Simulation summary

## BaSrPdGa (space group R3m), at a pressure of 2 GPa
PET-MAD-S 1.6 (machine-learned potential) results
average volume per atom: 33.4 Å3/atom

## m-HfO2, C_O–Cu_i center
HSE06 results
remark: C_O–Cu_i(+7) may not be converged; a level of C_O–Cu_i may be missing
metastable (7+/6+) thermodynamic transition level above the valence band edge: 2.66 eV
metastable (7+/6+) thermodynamic transition level below the conduction band edge: 3.03 eV

## Ti6As2O (space group C2/m)
PBEsol results
incompressibility: 161 GPa

## NiP on GaP(110)
r²SCAN with HSE06 band edges results
remark: this method failed its lab check
n-type barrier height: 1.22 eV
p-type barrier height: 1.01 eV

## C15 YRh2(111)/trigonal SrMg2N2(0001)
r²SCAN+rVV10 results
remark: this method failed a lab check: work of separation
work of separation: 1.82 J m-2

## LiBaTl4 (space group Cmcm)
r2SCAN results
ε′(633 nm): -16
ε2 at 633 nm: 15

## CaNi3Zn2 (110) surface (space group Cmmm), spin-paired calculation
r2SCAN results
surface formation energy: 1.44 J m-2

## amorphous In0.4O0.6, point defect Ni_i
HSE06 results
remark: this method failed its lab check; a learned potential made the glass
σ[ε(+3/+2)] over sites, level referenced to the VBM: 0.21 eV

## AgPt3 (space group Pmmm)
RPA@r²SCAN results
heat of formation: 0.04 eV/atom

## Ta2Be17 (space group R-3m)
r2SCAN results
11 component of the elastic stiffness tensor in Voigt notation: 374 GPa
12 component of the elastic stiffness tensor in Voigt notation: 44.9 GPa
13 component of the elastic stiffness tensor in Voigt notation: 27.1 GPa
33 component of the elastic stiffness tensor in Voigt notation: 391 GPa
44 component of the elastic stiffness tensor in Voigt notation: 166 GPa
14 component of the elastic stiffness tensor in Voigt notation: -9.7 GPa

## Ni3Pt4Ga2 (space group C2/m)
r2SCAN results
11 component of the elastic stiffness tensor in Voigt notation: 285 GPa
12 component of the elastic stiffness tensor in Voigt notation: 196 GPa
13 component of the elastic stiffness tensor in Voigt notation: 167 GPa
22 component of the elastic stiffness tensor in Voigt notation: 288 GPa
23 component of the elastic stiffness tensor in Voigt notation: 170 GPa
33 component of the elastic stiffness tensor in Voigt notation: 302 GPa

## Na2GaAlO4 (space group I-4)
r2SCAN results
Ga 4s electron count per atom (filled states): 0.5
gallium 4s band centre (filled states only, valence band top at zero): -4.89 eV
Ga 4p electron count per atom (filled states): 0.9
gallium 4p band centre (filled states only, valence band top at zero): -2.69 eV
Al 3p electron count per atom (filled states): 0.7
aluminum 3p band centre (filled states only, valence band top at zero): -2.43 eV